DFT results

r²SCAN+rVV10 predicts that Bi2W10Ti4KRb (#129) has an elongation of the Wulff shape of 1, a flatness of the equilibrium crystal shape of 14.00, a surface area fraction of the dominant form on the equilibrium crystal shape of 88 %, a Wulff-shape surface energy Σγ_hkl A_hkl/ΣA_hkl of 0.38 J/m² and an equilibrium morphology sphericity of 0.37.
r²SCAN predicts that CaSr4O5 (#87) has an elongation of the Wulff shape of 1, a flatness of the equilibrium crystal shape of 1.013, a surface area fraction of the dominant form on the equilibrium crystal shape of 66 %, a Wulff-shape surface energy Σγ_hkl A_hkl/ΣA_hkl of 0.63 J/m², a formation energy of a 5 nm nanoparticle of -2.917 eV/atom and an equilibrium morphology sphericity of 0.81.
r²SCAN+rVV10 gives KSc21Te32 (P2/m) an elongation of the Wulff shape of 1.25, a flatness of the equilibrium crystal shape of 1.05, a surface area fraction of the dominant form on the equilibrium crystal shape of 34 %, a Wulff-shape surface energy Σγ_hkl A_hkl/ΣA_hkl of 0.50 J/m², a formation energy of a 5 nm nanoparticle of -1.268 eV/atom and an equilibrium morphology sphericity of 0.90.